{"compound": "Cu2 Y1 Zn3", "space_group": "P6/mmm, No. 191", "system": "Au(Cu), 1 in every 12 substituted", "method": "HSE12s", "density of states within about 0.4 eV of the Fermi level [states/eV per atom]": 0.403}
{"compound": "cubic perovskite BaMoO3", "system": "uniaxial strain ε = -1% along [111]", "method": "PET-OMAD-S (machine-learned potential)", "lowest optical phonon at the zone centre (negative if imaginary) [cm⁻¹]": 135.4}
{"compound": "F4 Mg1 Sn1 (001)", "space_group": "P-1, No. 2", "system": "terminated by Sn over 2 F, from the bulk band edges", "method": "r2SCAN", "surface ionization energy [eV]": 6.12}
{"compound": "euclase (BeAlSiO4(OH))", "method": "r²SCAN+rVV10", "calculated band gap [eV]": 6.31}